DFT results

When SrGa4O7 in C2/c, #15 (+0.8% uniaxial strain along [001]) is calculated with PBEsol, the calculated band gap is 2.59 eV.

When K2Eu2BiSb in P4mm, #99 is calculated with r²SCAN+rVV10, the net moment is 2.33 μB per atom.

We ran r2SCAN on Ta2FePd9 in P4/mmm, #123 and found that its states at the Fermi level is 0.24 per eV per atom.

We ran r2SCAN on CaMgGe3O8 in R-3m (no spin) and found that its energy of formation is -2.22 eV per atom.

When BaMnGeS4 in Fdd2, #43 is calculated with HSE06, the calculated band gap is 3.19 eV.

We ran r2SCAN on Nb3Si5C8 in P3m1, #156 (at 6 GPa) and found that its lattice constant a is 3.153 Å, its lattice constant c is 21.39 Å, its density is 4.644 g/cm³, its mean distance to the nearest neighbour is 1.919 Å, its shortest distance from Si to its first shell of neighbours is 1.861 Å and its longest distance from Si to its first shell of neighbours is 1.932 Å.

When Y12Cu6In in Im-3, #204 is calculated with r2SCAN, the elastic constant (C11) is 97.0 GPa, the elastic constant (C12) is 39.4 GPa and the elastic constant (C44) is 32.1 GPa.

When Na2NpI6 in R-3, #148 is calculated with r²SCAN+rVV10, the electron mass (in the ab plane) is 23 m_e and the electron mass (along c) is 8.2 m_e.

When interstitial H in Hg3Se2Cl2 in I213, #199 is calculated with r²SCAN+rVV10 with HSE06 band edges, the transition level above valence band (+1/-1) is 2.36 eV and the transition level below conduction band (+1/-1) is 0.52 eV.

When layered double perovskite Cs4CdSb2Cl12 is calculated with HSE06, the electronic permittivity is 3.25, the refractive index is 1.80, the birefringence is 0.003, the reflectance below the gap is 0.082 and the electronic polarisability is 61.0 Å³ per formula unit.

We ran r²SCAN+rVV10 on cubic FeRh(110) on tetragonal MgF2(110) and found that its shortest distance across is 2.16 Å and its interface dipole is 0.26 eV.

We ran r²SCAN+rVV10 shifted to the HSE06 gap on Cs2Ni2PdS4 in Fmmm, #69 and found that its refractive index at 589 nm (along a) is 2.68, its refractive index at 589 nm (along b) is 2.83 and its refractive index at 589 nm (along c) is 2.60.

When MgTi5 in P-6m2, #187 is calculated with r2SCAN (remark: elastically unstable), the elastic constant (C11) is 145 GPa, the elastic constant (C12) is 97.2 GPa, the elastic constant (C13) is 52.1 GPa, the elastic constant (C33) is 189 GPa and the elastic constant (C44) is -1.2 GPa.

We ran SevenNet-l3i5 (machine-learned potential) on Sc2Ni2Si in Immm, #71 (-0.75% biaxial strain in the (001) plane) and found that its volume is 15.4 Å³ per atom.

We ran r2SCAN on a (100) slab of ZnSc2O4 in Fd-3m, #227 and found that its surface energy is 1.25 J/m².

We ran r2SCAN on YCoC in P42/mmc, #131 (remark: not an altermagnet) and found that its spin polarisation of a current along its best direction is 0.00 %, its largest altermagnetic splitting is 0.00 eV and its mean altermagnetic splitting is 0.000 eV.

We ran HSE06 on LaRhPoO6 in P312 and found that its energy of formation is -1.59 eV per atom.

When ordered BeSn0.5Ge0.5P2 in I-4, #82 is calculated with HSE06 + spin-orbit coupling, the undoped Seebeck coefficient (900 K) is 104 μV/K.

We ran HSE06 + spin-orbit coupling on hole-type charge carriers in Cs2Te3 in Cmc21, #36 and found that its Seebeck coefficient at 900 K (doping 1e+18 per cm³) is 147 μV/K, its Seebeck coefficient at 900 K (doping 1e+19 per cm³) is 543 μV/K, its Seebeck coefficient at 900 K (doping 1e+20 per cm³) is 356 μV/K and its Seebeck coefficient at 900 K (doping 1e+21 per cm³) is 156 μV/K.

When Ba3GdTiS6 in R-3c, #167 is calculated with r²SCAN+rVV10, the distance to the next valence band of its spin is 1.33 eV.

We ran r²SCAN+SOC on VSeS in P3m1, #156 (3 + 3 superlattice) and found that its density of states within about 0.4 eV of the Fermi level is 0.537 states/eV per atom, its largest spin moment on one atom is 1.186 μB and its largest orbital moment on one atom, in size is 0.023 μB.

When Rh5Sn in C2/m is calculated with r2SCAN, the energy of formation is -0.14 eV per atom.

When Na6ZnSi2 in C2/m, #12 is calculated with r2SCAN, the mean electron mass is 0.30 electron masses.

We ran r2SCAN on TiIrZnAl in F-43m (at 600 K) and found that its cubic forces at classical thermal displacements percent of harmonic is 20, its four phonon percent of heat carrying phonons scattering is 30 and its tunnelling percent of conductivity is 9.

When C13H20BrNO2 in P-1, #2 is calculated with r²SCAN+rVV10, the mean Bader basin volume (C) is 9.4 Å³, the mean Bader basin volume (H) is 5.9 Å³, the mean Bader basin volume (O) is 16.8 Å³, the mean Bader basin volume (N) is 7.2 Å³ and the mean Bader basin volume (Br) is 41.7 Å³.

We ran r²SCAN+U+rVV10 on Cs6ZnCoO5 in Cm, #8 and found that its magnetisation is 0.11 T.

When C23H28N2O5 in C2, #5 is calculated with r²SCAN+rVV10, the electrons per atom (filled shells, N 2p) is 3.9 and the band centre from the valence band top (filled shells, N 2p) is -5.01 eV.

We ran r2SCAN on a neutral vacancy on the Ir sublattice in calcium iridate in Cmcm, #63 (Ir-rich) and found that its defect formation energy is 2.45 eV.

We ran r2SCAN on a (112) slab of Fe7Co in C2/m, #12 (outermost layer Fe7Co, subsurface Fe7Co) and found that its surface energy is 2.57 J/m².

When ordered In0.25Al0.75Sb in P-43m, #215 is calculated with r²SCAN+rVV10, the mean Bader basin volume (In) is 26.4 Å³, the mean Bader basin volume (Al) is 10.4 Å³ and the mean Bader basin volume (Sb) is 46.5 Å³.

We ran r²SCAN+rVV10 on cesium hexachlorogermanate in Fm-3m, #225 and found that its elastic constant (C11) is 23.3 GPa, its elastic constant (C12) is 11.8 GPa and its elastic constant (C44) is 10.6 GPa.

When La4RuSn2 in C2/m is calculated with r2SCAN, the nearest neighbours (La–Ru) is 2.72 Å and the nearest neighbours (Sn–Sn) is 3.09 Å.